DFT results

[r2SCAN+rVV10] La2O2(O2) (P-1): unit cell volume (Z = 1) = 107.7 Å³, volume per atom = 17.95 Å³
[DFT-r2SCAN] Sr2PtIn6 (P-3m1): volume of the unit cell (Z = 1) = 235.2 Å³
[DFT-PBEsol] InTlHf₂Sc₄ (P4/mmm): unit cell volume (16 atoms) = 354.0 Å³
[DFT-r2SCAN] AlY₃N₄ (Cmc2₁): cell volume (160 atoms) = 2181 Å³, volume per atom = 13.63 Å³
[DFT-PBEsol] PbPdAg₂O₄ (I4̄m2): unit-cell volume (16 atoms) = 214.4 Å³, volume per atom = 13.40 Å³
[DFT-PBEsol] GeIrF₆ (P3): cell volume V (Z = 3) = 314.3 Å³
[DFT-PBEsol] RhAlLi₂O₄ (P2/m): volume of the unit cell = 69.62 Å³, number of formula units Z = 1
[DFT-PBE] SbB₃N₄ (P4̄3m): unit cell volume (Z = 1) = 68.33 Å³
[HISS+SOC] SnThK₂S₄ (P2/m): conventional cell volume = 223.9 Å³, number of formula units Z = 1
[DFT-r2SCAN] Ti3TaO3N (Pmm2): volume of the conventional unit cell (24 atoms) = 252.2 Å³, volume per atom = 10.51 Å³
[r2SCAN+rVV10] Bi2Se2S (Pnma): unit cell volume (20 atoms) = 540.8 Å³
[DFT-r2SCAN] MoZr₂ (C2/m): cell volume = 122.8 Å³, number of formula units Z = 2, volume per atom = 20.46 Å³